DFT results

Within DFT-HSE06, A15 triniobium tin (No. 223) is found to have a cell volume V (8 atoms) of 147.1 Å³.